| formula | space group | theory | result |
|---|---|---|---|
| GdLa₃O₄Cl₄ | P4mm, tetragonal | r²SCAN+D3 | volume of the conventional unit cell 226.0 Å³; number of atoms in the cell 12; volume per atom 18.83 Å³ |
| PbBiO(PO4) | P-1 | DFT-r2SCAN | volume of the conventional unit cell 244.3 Å³; number of formula units Z 2 |
| rock-salt cesium fluoride | Fm-3m, cubic | SevenNet-0+D3(BJ) (machine-learned potential) | volume of the conventional unit cell (8 atoms) 220.4 Å³ |
| CuBiGe₂S₆ | C2/c, monoclinic | DFT-r2SCAN | volume of the conventional unit cell (40 atoms) 921.2 Å³ |
| ReDyNa₂O₆ | P2₁/c, monoclinic | PBE0 | volume of the conventional unit cell (20 atoms) 251.8 Å³ |
| BAl₃N₂P₂ | P3m1, trigonal | DFT-PBEsol | volume of the conventional unit cell (8 atoms) 112.7 Å³ |
| sinoite (disilicon dinitride oxide) | - | PET-OMat-S (machine-learned potential) | volume of the conventional unit cell 243.1 Å³; number of formula units Z 4 |
| antifluorite rubidium sulphide | Fm-3m, cubic | r²SCAN+D4 | volume of the conventional unit cell (12 atoms) 465.4 Å³ |